Simulation summary

r²SCAN run on Sc2Co3Ni (R-3m) finished: V/N = 14 Å^3/atom
r²SCAN run on Zr5Mn4Ni (P4/mmm) finished: Ni local moment = 0.34 μB
r2SCAN+U run on Na2CuCrF7 (Pnma) finished: magnetic moment per atom = 0.0 μB per atom
r²SCAN run on Mg2Zr (I4/mmm) (remark: metallic, and in good metals electrons carry most of the heat) finished: B/G = 1.43, longitudinal sound velocity = 5.66 km/s, shear wave velocity = 3.40 km/s, mean acoustic wave velocity = 3.76 km/s, Debye temperature = 398 K, minimum lattice thermal conductivity = 0.88 W/(m K)
r²SCAN run on HfTaPt4 (Amm2) finished: enthalpy of formation = -1.0 eV/atom
r²SCAN run on SrNbRuAs2 (I-4m2) finished: dip position in the reflection spectrum = 560 nm, dip reflectance = 37 %
HSE run on KRhTe2 (P-3m1), (10-10) surface, 17.7 Å film finished: calculated E_g (direct) = 1.035 eV
r2SCAN+rVV10 run on rock-salt LaBi(100) on top of cubic KBr(100) finished: d_min (film–substrate) = 3.28 Å, interfacial dipole shift = 1.74 eV
dielectric-dependent PBE0 run on a-Hf0.9Tb0.1O1.95 in contact with WSe2 monolayer (remark: a learned potential made the glass; this method failed its lab check; 4f levels left out) finished: calculated energy gap of the insulator = 5.990 eV
r²SCAN run on Ba2AgAu6Ga (R-3m) finished: average net Bader charge per Ba atom = 1.42 e, average net Bader charge per Ag atom = 0.02 e, average net Bader charge per Au atom = -0.59 e, average net Bader charge per Ga atom = 0.71 e
HSE run on Na3Al(BO3)2 (P-3m1) finished: calculated VBM–CBM gap = 4.6 eV
r2SCAN+rVV10 run on lutetium tritelluride (Cmcm) finished: V/N = 29 Å^3/atom